{"compound": "Rh(110) on top of InGaN2(100) [wurtzite (11-20)]", "method": "r²SCAN+rVV10", "remark": "this method failed a lab check: work of separation", "work of separation [J/m²]": 2.80}
{"compound": "Cu3NbS4(110) on top of InSb(110)", "method": "r²SCAN+rVV10", "shortest distance across [Å]": 2.46}
{"compound": "Y3RuAu2", "space_group": "P4/mmm, no. 123", "method": "DFT-r2SCAN", "mean Bader basin volume (Y) [Å³]": 15.2, "mean Bader basin volume (Ru) [Å³]": 27.0, "mean Bader basin volume (Au) [Å³]": 29.3}
{"compound": "Fe6InRh5O18", "space_group": "P3, no. 143", "method": "r²SCAN+U", "volume [Å³/atom]": 10.6}
{"compound": "Nb2RuNi", "space_group": "P4/mmm, no. 123", "method": "PET-OMat-S (machine-learned potential)", "bulk modulus [GPa]": 204}
{"compound": "Zn3V2O8", "space_group": "C2/m, no. 12", "method": "DFT-PBEsol", "remark": "without LO-TO splitting", "highest zone-center phonon [cm-1]": 933}
{"compound": "La2FeIrSi4", "space_group": "Amm2, no. 38", "method": "DFT-r2SCAN", "remark": "The state that began with all its spins parallel has lost its moments, and lies 47 meV per spin above this order in r2SCAN, which is far less than parallel spins do in the model. So its spins don't follow the model, and none of these values can be relied on", "Neel temperature [K]": 347, "mean field temperature [K]": 481, "Curie Weiss temperature [K]": -498, "magnon bandwidth [meV]": 226, "fastest magnon speed [km/s]": 130, "slowest magnon speed [km/s]": 77}
{"compound": "Ba2PdO2F2", "space_group": "I4/mmm, no. 139", "method": "DFT-HSE06", "electron mass in the lightest direction [m_e]": 0.15, "electron density of states mass [m_e]": 0.92, "effective density of conduction states at 300 K [per cm³]": 2.2e+19, "hole mass [m_e]": 2.1, "hole mass in the lightest direction [m_e]": 1.4, "hole density of states mass [m_e]": 7.6}
{"compound": "Mn6RuIr", "space_group": "P4/m, no. 83", "method": "DFT-r2SCAN", "elastic constant (C16) [GPa]": 0.4}
{"compound": "rhombohedral LaGaO3", "space_group": "R-3c", "method": "DFT-r2SCAN", "static dielectric constant": 30.8, "expt.": "LaGaO3 (perovskite, Pnma): static permittivity 25 (298 K)"}
{"compound": "CaGa2Se2S2", "space_group": "Cccm", "system": "holes", "method": "r²SCAN + SOC", "highest power factor over relaxation time (300 K) [×10¹⁰ W/(m K² s)]": 9.3, "highest power factor over relaxation time (600 K) [×10¹⁰ W/(m K² s)]": 23, "highest power factor over relaxation time (900 K) [×10¹⁰ W/(m K² s)]": 35}
{"compound": "Pd4Ag3Au", "space_group": "R-3m, no. 166", "method": "SevenNet-l3i5 (machine-learned potential)", "shear modulus (Hill average) [GPa]": 42.11, "Young's modulus (Hill average) [GPa]": 114.7, "elastic constant C11 [GPa]": 202.9, "elastic constant C12 [GPa]": 106.5, "elastic constant C13 [GPa]": 94.61, "elastic constant C33 [GPa]": 248.3}
{"compound": "NbRh6Pt2", "space_group": "C2/m, no. 12", "method": "DFT-r2SCAN", "permittivity at 633 nm (ε1)": -17, "permittivity at 633 nm (ε2)": 36}
{"compound": "GaAlS3", "space_group": "Cmc21, no. 36", "system": "biaxially strained by -2.25% in the (010) plane", "method": "SCAN", "calculated smallest direct gap [eV]": 3.295}
{"compound": "half-Heusler ScAuSn", "space_group": "F-43m", "system": "Cr on Sc's site", "method": "r²SCAN with HSE06 band edges", "transition level above valence band (0/-1) [eV]": 0.07, "transition level below conduction band (0/-1) [eV]": 0.24}
{"compound": "MnSe2O5", "space_group": "Pbcn, no. 60", "method": "r²SCAN+U", "magnetic moment [μB/atom]": 0.00}